Calculations on electrons trapped by the film itself in glassy Hf–Si–O (16.7 at.% Hf, 16.7 at.% Si and 66.7 at.% O) (site average) with HSE06 (remark: this method missed its lab check; a learned potential made the glass) yield a vertical (Franck–Condon) -1 → 0 transition level above the VBM of 3.88 eV, an EC − Et, vertical transition -1 → 0 of 2.06 eV, a vertical (Franck–Condon) -2 → -1 transition level above the VBM of 2.90 eV and an EC − Et, vertical transition -2 → -1 of 3.04 eV.